Simulation summary

Ag2B2SeS3 (C2), electrons by r²SCAN+SOC -> Seebeck coefficient at 300 K (doping 1e+18 per cm³) -371 μV/K, Seebeck coefficient at 300 K (doping 1e+19 per cm³) -184 μV/K, Seebeck coefficient at 300 K (doping 1e+20 per cm³) -56 μV/K
monoclinic GaAlO₃ (C2/m), holes by HSE06+SOC -> Seebeck coefficient at 300 K (doping 1e+18 per cm³) 712 μV/K, Seebeck coefficient at 300 K (doping 1e+19 per cm³) 514 μV/K, Seebeck coefficient at 300 K (doping 1e+20 per cm³) 319 μV/K, Seebeck coefficient at 300 K (doping 1e+21 per cm³) 148 μV/K
ordered Cu₃Ta₀.₅Nb₀.₅S₄ (P4̄m2), holes by HSE06+SOC -> Seebeck coefficient at 300 K (doping 1e+18 per cm³) 576 μV/K, Seebeck coefficient at 300 K (doping 1e+19 per cm³) 381 μV/K, Seebeck coefficient at 300 K (doping 1e+20 per cm³) 205 μV/K, Seebeck coefficient at 300 K (doping 1e+21 per cm³) 76 μV/K
Y₆UO₁₂ (R3̄), electrons in the conduction band by HSE06+SOC (remark: The electrons are so heavy that they may hop rather than move in bands, which the calculation assumes) -> Seebeck coefficient at 300 K (doping 1e+18 per cm³) -750 μV/K, Seebeck coefficient at 300 K (doping 1e+19 per cm³) -551 μV/K, Seebeck coefficient at 300 K (doping 1e+20 per cm³) -352 μV/K, Seebeck coefficient at 300 K (doping 1e+21 per cm³) -144 μV/K
lutetium scandium oxide (Pnma), holes by r²SCAN+SOC -> Seebeck coefficient at 300 K (doping 1e+18 per cm³) 744 μV/K, Seebeck coefficient at 300 K (doping 1e+19 per cm³) 546 μV/K, Seebeck coefficient at 300 K (doping 1e+20 per cm³) 350 μV/K, Seebeck coefficient at 300 K (doping 1e+21 per cm³) 163 μV/K
BiAlO₃ (Pmc2₁), holes by HSE06+SOC -> Seebeck coefficient at 300 K (doping 1e+18 per cm³) 456 μV/K, Seebeck coefficient at 300 K (doping 1e+19 per cm³) 261 μV/K, Seebeck coefficient at 300 K (doping 1e+20 per cm³) 97 μV/K, Seebeck coefficient at 300 K (doping 1e+21 per cm³) 64 μV/K
ordered CdGeAs₁.₅P₀.₅ (C2), electrons in the conduction band by r²SCAN+SOC (remark: The undoped crystal's own electrons and holes change the coefficient by 10 μV/K or more up to 10¹⁸ per cm³ at 900 K, and the second set's often at heavier doping and lower temperature too. Those values hang on the gap, and on giving electrons and holes the same relaxation time. r2SCAN usually makes a gap too narrow. HSE06 gives these bands a gap of 0.83 eV) -> Seebeck coefficient at 300 K (doping 1e+18 per cm³) -125 μV/K, Seebeck coefficient at 300 K (doping 1e+19 per cm³) -40 μV/K
Ba₃Mg₂Cu₂P₄ (P3̄m1), holes by r²SCAN+SOC (remark: The undoped crystal's own electrons and holes change the coefficient by 10 μV/K or more up to 10¹⁸ per cm³ at 300 K, up to 10¹⁹ at 600 K and up to 10²⁰ at 900 K, and the second set's often at heavier doping and lower temperature too. Those values hang on the gap, and on giving electrons and holes the same relaxation time. r2SCAN usually makes a gap too narrow. HSE06 gives these bands a gap of 0.72 eV) -> Seebeck coefficient at 300 K (doping 1e+18 per cm³) 408 μV/K, Seebeck coefficient at 300 K (doping 1e+19 per cm³) 256 μV/K, Seebeck coefficient at 300 K (doping 1e+20 per cm³) 89 μV/K, Seebeck coefficient at 300 K (doping 1e+21 per cm³) 32 μV/K
ordered Hg₀.₅Cd₀.₅Te (P4̄m2), electrons in the conduction band by HSE06+SOC -> Seebeck coefficient at 300 K (doping 1e+18 per cm³) -126 μV/K, Seebeck coefficient at 300 K (doping 1e+19 per cm³) -42 μV/K
double perovskite LiLa₂SbO₆, electrons in the conduction band by HSE06+SOC -> Seebeck coefficient at 300 K (doping 1e+18 per cm³) -462 μV/K, Seebeck coefficient at 300 K (doping 1e+19 per cm³) -267 μV/K, Seebeck coefficient at 300 K (doping 1e+20 per cm³) -106 μV/K, Seebeck coefficient at 300 K (doping 1e+21 per cm³) -21 μV/K
Ga₂AlAsTe₃ (Cm), holes by r²SCAN+SOC (remark: The undoped crystal's own electrons and holes change the coefficient by 10 μV/K or more up to 10¹⁹ per cm³ at 600 K and up to 10¹⁹ at 900 K, and the second set's often at heavier doping and lower temperature too. Those values, of which some even have their sign reversed, hang on the gap, and on giving electrons and holes the same relaxation time. r2SCAN usually makes a gap too narrow. HSE06 gives these bands a gap of 0.75 eV) -> Seebeck coefficient at 300 K (doping 1e+18 per cm³) 476 μV/K, Seebeck coefficient at 300 K (doping 1e+19 per cm³) 286 μV/K, Seebeck coefficient at 300 K (doping 1e+20 per cm³) 131 μV/K, Seebeck coefficient at 300 K (doping 1e+21 per cm³) 26 μV/K
AgAlSiTe₄ (I4̄), electrons in the conduction band by r²SCAN+SOC -> Seebeck coefficient at 300 K (doping 1e+18 per cm³) -402 μV/K, Seebeck coefficient at 300 K (doping 1e+19 per cm³) -212 μV/K, Seebeck coefficient at 300 K (doping 1e+20 per cm³) -70 μV/K, Seebeck coefficient at 300 K (doping 1e+21 per cm³) -30 μV/K